## orthorhombic Ga2Pt2Ba3 (Immm)
r²SCAN results
E_form: -0.7 eV per atom

## orthorhombic Ir2Ni3Fe3 (Immm)
r²SCAN results
E_form: -0.1 eV per atom

## monoclinic Zn2P2S6 (zinc phosphorus trisulfide) (C2/m)
HSEsol results
E_form: -0.5 eV per atom

## orthorhombic CrGaCuO4 (C222_1)
r²SCAN+U results
E_form: -1.8 eV per atom

## rhombohedral GaCu2CoSc4 (R-3m)
r²SCAN results
E_form: -0.4 eV per atom

## BeTe1−xSex (x = 0.754) (F-43m), randomly mixed alloy
r²SCAN results
E_form: -0.8 eV per atom

## tetragonal HgLiCsTe2 (I-4m2)
r²SCAN+rVV10 results
E_form: -0.9 eV per atom

## tetragonal Ga2Ho3 (I4/mcm)
r²SCAN results
E_form: -0.7 eV per atom

## orthorhombic PtPdLa4N4 (Cmmm)
PET-OMat-S (machine-learned potential) results
E_form: -1.3 eV per atom

## cubic PbGeO3 (lead metagermanate) (Pm-3m)
r²SCAN results
E_form: -1.5 eV per atom

## NaLuSb2O6 (R3)
LDA results
remark: doubtful: it includes the strain energy of another functional's geometry
E_form: -2.2 eV per atom

## monoclinic ZnCdMg2Se3S (Cm)
r²SCAN results
E_form: -1.2 eV per atom

## Ti3Cu4Si6 (I4/mmm)
r²SCAN results
E_form: -0.4 eV per atom

## monoclinic BiAlBa2As (P2_1/m)
r²SCAN+rVV10 results
E_form: -1.0 eV per atom

## tetragonal Au5Pd4 (I4/mmm)
r²SCAN results
remark: doubtful: it includes the strain energy of another functional's geometry
E_form: -0.1 eV per atom

## tetragonal GaRh2Sc3 (P4/mmm)
r²SCAN results
E_form: -0.9 eV per atom